{"compound": "amorphous Nb35Ti35Zr30 oxide", "method": "r²SCAN+rVV10", "remark": "a learned potential made the glass", "mass density (ρ) [g/cm³]": 4.57}
{"compound": "NaMoRe2O6", "space_group": "P-1", "method": "r²SCAN+rVV10", "volume [Å³/atom]": 12.4}
{"compound": "intermetallic Pd8InGa2", "space_group": "#71", "method": "r²SCAN", "Bader partial charge averaged over Pd sites [e]": -0.27, "Bader partial charge averaged over In sites [e]": 0.84, "Bader partial charge averaged over Ga sites [e]": 0.66}
{"compound": "intermetallic ZrAgIn", "space_group": "#216", "method": "r²SCAN", "magnetization M [μB per atom]": 0.00}